Sc4PdNi3 [R-3m, No. 166] / MACE-MPA-0 (machine-learned potential) / unit cell volume (hexagonal axes): 396.8 Å³ / number of atoms in the cell: 24 / volume per atom: 16.53 Å³
As3PTe6 [Pm, No. 6] / HSE06+D3(BJ) (remark: doubtful: the cells may differ in a second way, such as a distortion that only some of them made, so their differences needn't come from the stated change) / unit cell volume (Z = 1): 256.2 Å³ / volume per atom: 25.62 Å³
rock-salt TiC / r2SCAN meta-GGA / unit cell volume (8 atoms): 81.04 Å³
ordered Hf0.75Ti0.25S1.5Se0.5 [Cm, No. 8] / HSE06+D3 / unit cell volume (24 atoms): 545.1 Å³
Ti5NbC3N3 [Cm, No. 8] / r2SCAN meta-GGA / unit cell volume (Z = 2): 241.3 Å³
Hf4ZrN5 [I4/mmm] / DFT (PBEsol) / unit cell volume (20 atoms): 228.3 Å³
HfTe2 [P-3m1, No. 164] / SevenNet-0 (machine-learned potential) / unit cell volume (Z = 1): 91.34 Å³ / volume per atom: 30.45 Å³
SeO2 [P41212] / MACE-MPA-0 (machine-learned potential) / unit cell volume (Z = 4): 196.7 Å³ / volume per atom: 16.39 Å³
WBi2 [I4/mcm] / rev-vdW-DF2 / unit cell volume: 300.3 Å³ / number of atoms in the cell: 12
Mn4Si3Ge [R3, No. 146] / PET-OMat-S (machine-learned potential) / unit cell volume (hexagonal axes): 288.7 Å³ / number of formula units Z: 3
MnO [P42/mmc] / PET-OMat-S (machine-learned potential) (remark: not the ground state) / unit cell volume (4 atoms): 56.14 Å³
SnHgSeTe [Pmc21, No. 26] / rVV10 / unit cell volume: 237.1 Å³ / number of atoms in the cell: 8
FeCl6 [P-1, No. 2] / r2SCAN+U+rVV10 / unit cell volume: 172.1 Å³ / number of atoms in the cell: 7
NaK2Br3 [I4/mmm] / DFT-LDA / unit cell volume: 357.3 Å³ / number of formula units Z: 2
Ag2CdI4 [P-42m, No. 111] / DFT (PBEsol) / unit cell volume: 252.9 Å³ / number of atoms in the cell: 7 / volume per atom: 36.12 Å³
Cs2K2HgBi2 [R-3m, No. 166] / r2SCAN+rVV10 / unit cell volume (hexagonal axes): 1072 Å³ / number of formula units Z: 3
CSi3 [P-4m2] / MACE-MPA-0 (machine-learned potential) (remark: doubtful: it relaxed to a cell whose proportions differ from the given one's by over 8%) / unit cell volume (Z = 1): 57.74 Å³
HfSSe [P63mc, No. 186] / DFT-LDA / unit cell volume (6 atoms): 134.2 Å³ / volume per atom: 22.37 Å³
TcFe2Pd5 [I4/mmm, No. 139] / r2SCAN meta-GGA / unit cell volume (16 atoms): 229.6 Å³ / volume per atom: 14.35 Å³
Ba2PtH4 [I4/mmm, No. 139] / r2SCAN meta-GGA / unit cell volume: 243.6 Å³ / number of formula units Z: 2
Ba4Zn2Bi3Sb [Cm, No. 8] / PET-OMat-S (machine-learned potential) / unit cell volume (20 atoms): 780.6 Å³
ZrSe2 [P21/c, No. 14] / DFT (PBEsol) / unit cell volume: 272.6 Å³ / number of atoms in the cell: 12 / volume per atom: 22.72 Å³
Pt3Ag7 [Pmm2, No. 25] / DFT (PBEsol) / unit cell volume: 160.2 Å³ / number of atoms in the cell: 10 / volume per atom: 16.02 Å³
Y2Mn2AlB2 [C2/c, No. 15] / DFT (PBE) / unit cell volume (Z = 8): 824.9 Å³
Sr2Ca2MnTiGe2O12 [P1] / r2SCAN meta-GGA / unit cell volume: 437.6 Å³ / number of atoms in the cell: 40
ZrNb3Si4 [Pmm2] / DFT-LDA / unit cell volume: 126.1 Å³ / number of formula units Z: 1
SbTlF6 [R-3, No. 148] / DFT (PBEsol) (remark: doubtful: two programs disagree under PBEsol) / unit cell volume (hexagonal axes): 477.2 Å³ / number of atoms in the cell: 24 / volume per atom: 19.89 Å³
Sr2NiO3 [Immm, No. 71] / DFT (PBEsol) / unit cell volume: 165.5 Å³ / number of formula units Z: 2
RbIrS2 [R3m, No. 160] / DFT-LDA / unit cell volume (hexagonal axes, Z = 3): 240.4 Å³
TiMoN [I-4m2] / r2SCAN meta-GGA / unit cell volume: 143.2 Å³ / number of atoms in the cell: 12 / volume per atom: 11.93 Å³
CdHg5S5Se [P3m1, No. 156] / Stillinger-Weber (force field) / unit cell volume (Z = 1): 306.6 Å³
FeB [R-3m, No. 166] / r2SCAN meta-GGA / unit cell volume (hexagonal axes): 106.8 Å³ / number of formula units Z: 6